Simulation summary

| Formula | Space group | Functional | Result |
|---|---|---|---|
| ordered CdI1.5Cl0.5 | No. 166 | r2SCAN+D3(BJ) | volume of the unit cell (hexagonal axes) 1224 Å³; number of atoms in the cell 36; volume per atom 34.01 Å³ |
| ordered Ba0.5Ca0.5ZnIn | No. 164 | hybrid DFT (HSE06) | conventional cell volume (6 atoms) 166.8 Å³ |
| PdRbCsBr4 | No. 47 | r2SCAN+rVV10 | volume of the unit cell (7 atoms) 268.7 Å³; volume per atom 38.38 Å³ |
| Pb4SnSe2Te3 | R3m | PET-OMAD-S (machine-learned potential) | unit-cell volume (hexagonal axes) 926.9 Å³; number of formula units Z 3; volume per atom 30.90 Å³ |
| Ni2Ge3O8 | No. 12 | hybrid DFT (HSE06) | volume of the conventional unit cell (Z = 2) 265.5 Å³ |
| PbSnS3 | P4/mbm | AM05 | unit cell volume 238.9 Å³; number of formula units Z 2; volume per atom 23.89 Å³ |
| Al2Mg | No. 164 | DFT-PBE | unit-cell volume (3 atoms) 55.42 Å³; volume per atom 18.47 Å³ |
| Pt3Si | No. 62 | DFT-PBEsol | unit cell volume (Z = 4) 233.4 Å³ |
| Zn3CdTe4 | No. 8 | bond-order (force field) | unit cell volume 462.9 Å³; number of formula units Z 2; volume per atom 28.93 Å³ |
| AlZr2B2 | No. 65 | DFT (r2SCAN) | cell volume V 136.9 Å³; number of atoms in the cell 10 |
| perovskite EuLiH3 | - | DFT (r2SCAN) | unit cell volume 51.50 Å³; number of atoms in the cell 5 |
| C3H9Cl3MnN2O2 | No. 29 | r2SCAN+U+rVV10 | unit cell volume 949.6 Å³; number of formula units Z 4; volume per atom 11.87 Å³ |
| Al2ZnRh | No. 139 | DFT (r2SCAN) | conventional cell volume 221.1 Å³; number of atoms in the cell 16 |
| InCd2Zr4 | No. 65 | DFT (r2SCAN) | unit-cell volume (Z = 2) 305.5 Å³ |
| CrRh3O6 | Pbca | r2SCAN+U | volume of the unit cell 804.0 Å³; number of atoms in the cell 80 |
| NiFe2TiO6 | Imma | r2SCAN+U | volume of the unit cell (80 atoms) 874.4 Å³; volume per atom 10.93 Å³ |